Calculated properties

Within r2SCAN with HSE06 band edges, C on P's site in BeSnAsP (I212121) (in the growth that favours it most) is found to have a ΔHf (EF = E_VBM + Eg/2) of 2.18 eV.

Within vdW-DF2, PF5 (P6_3/mmc, no. 194) (at 0.5 GPa) is found to have a mean atomic volume of 12.2 A^3/atom.

Within r2SCAN+U+rVV10, Fr3MnCl5 (I4/mcm, no. 140) is found to have a m(Mn) of 4.30 μB.

Within r2SCAN+rVV10, orthorhombic GeS (Pnma) (-1.6% uniaxial strain along [001]) is found to have a lowest q = 0 optical phonon frequency ν_opt (minus sign if imaginary) of 45.40 cm-1.

Within r2SCAN+rVV10, C20H32O2Si4 (P-1, no. 2) is found to have a hole effective mass mh* at 14° from [010] of 4.4 mₑ and an effective hole mass along a direction tilted 14° from the normal to the b–c plane of 5.7 mₑ.

Within r2SCAN+rVV10 with HSE06 band edges, P6_3mc ZnO(0001)A/R-3m NaScO2(0001) is found to have a valence-band edge of ZnO above that of NaScO2 of 0.82 eV and a conduction-band edge of ZnO above that of NaScO2 of -2.45 eV.

A missing Ga atom (v_Ga) in GaAl4P5 (Imm2, no. 44) was studied in r2SCAN with HSE06 band edges (remark: further charges may be stable), where its E_ZPL (electron capture, initial charge +3) equals 1.41 eV, its dFC (electron capture, initial charge state +3) equals 0.33 eV, its average phonon energy ⟨ħω⟩ for electron trapping at a defect of charge +3 equals 19 meV, its lower bound on the electron–phonon coupling strength (Huang–Rhys S) for electron capture at defect charge +3 equals 17.4, its classical nonradiative multiphonon (NMP) barrier for electron capture in charge state +3 equals 0.90 eV and its emission peak energy for radiative electron capture in charge state +3 equals 1.08 eV.

Na8SiO6 (P6_3cm, no. 185) was studied in DFT-r2SCAN, where its shear modulus G equals 30 GPa and its modulus of elasticity in tension equals 76 GPa.

Within r2SCAN+U+rVV10, PbMoCl6 (C2/c) is found to have a magnetic moment of 0.00 Bohr magnetons per atom.

CoPd (Pmma, no. 51) (+3% biaxial strain in the (001) plane) was studied in PBEsol+DMFT (remark: doubtful: the run may have ended in a false, metastable or unconverged electronic or spin state), where its highest long-lived on-site d-electron moment in the paramagnetic (PM) phase equals 1.738 μB and its quasiparticle mass renormalization equals 4.763.

Mo9O25 (Pc, no. 7) was studied in r2SCAN+U, where its energy above the ground-state hull equals 5 meV/atom and its mass per unit volume equals 4.02 g/cm3.

Within DFT-r2SCAN, TaPd2Pt4 (C2/m, no. 12) is found to have an absorption cross section per unit volume of a small sphere in water from 400 to 700 nm of 10 μm²/μm³ and an absorption cross section per unit volume of a small sphere in water from 700 to 1350 nm of 3.2 μm²/μm³.

Within DFT-r2SCAN, Ba3NP (P6_3/mmc, no. 194) is found to have an enthalpy of formation of -0.93 eV/atom.

Fe6Al3VSi2 (Cmmm, no. 65) was studied in HISS, where its mean atomic volume equals 10.6 A^3/atom.

CaLa3Ag2 (Pmc2_1, no. 26) was studied in DFT-r2SCAN, where its number of 5d electrons per lanthanum atom in filled states equals 2.4, its band center ε_5d − EF of occupied La states equals -1.18 eV, its number of 4f electrons per lanthanum atom in filled states equals 0.1, its band center ε_4f − EF of occupied La states equals -1.18 eV, its number of 4d electrons per silver atom in filled states equals 9.7 and its band center ε_4d − EF of occupied Ag states equals -5.11 eV.

Within r2SCAN+rVV10, the (010) surface plane of C4H6ClCuN10 (P2/c, no. 13) (top layer Cl, then a half layer of H and 2 C, from the bulk band edges) is found to have a surface electron affinity (EA) of 5.38 eV.

GdIrSi (Pnma, no. 62) was studied in DFT-r2SCAN, where its m(Gd) equals 7.08 μB and its m(Ir) equals -0.04 μB.

orthorhombic Ti3Sn (at 4 GPa) was studied in DFT-r2SCAN, where its mean atomic volume equals 17.3 A^3/atom.

ScTaCo2Sb2 (Pmn2_1, no. 31) was studied in HSE06 with spin–orbit coupling, where its undoped Seebeck coefficient α at 600 K (scattering rate ∝ DOS) equals 424 μV/K and its undoped Seebeck coefficient α at 900 K (scattering rate ∝ DOS) equals 201 μV/K.

Within DFT-r2SCAN, Mn3Pt5 (Cmmm, no. 65) is found to have an average net Bader charge per Mn atom of 1.02 e and an average net Bader charge per Pt atom of -0.61 e.

melt-quenched amorphous Si0.79Mg0.21O1.302N0.325 was studied in DFT-r2SCAN (remark: a learned potential made the glass), where its ΔEf equals -2.469 eV/atom.

Within DFT-r2SCAN, L21 TmPd2In is found to have a ħω_p of 6.24 eV, a Fermi velocity vF (rms) of 7.84 ×10⁵ m/s and a figure of merit ρ0λ of 10.1 ×10⁻¹⁶ Ω m².

La2MgCu4Al3 (P-4m2, no. 115) was studied in DFT-r2SCAN, where its average net Bader charge per La atom equals 1.44 e, its average net Bader charge per Mg atom equals 1.44 e, its average net Bader charge per Cu atom equals -1.66 e and its average net Bader charge per Al atom equals 0.77 e.

Within DFT-r2SCAN, Ti3Ge2 (P4/mbm) is found to have a germanium electric field gradient (Vzz) of 6.10 ×10²¹ V/m², a ηQ(Ge) of 0.73, an absolute value of the nuclear quadrupole coupling constant of germanium of 28.9 MHz and a maximum germanium nuclear quadrupole resonance (NQR) frequency of 4.61 MHz.